| crystal | space group | method | average distance from the Cd site to its 4 nearest neighbors [Å] |
|---|---|---|---|
| As1 Cd4 In2 N8 P1 | Pm | HSE | 2.254 |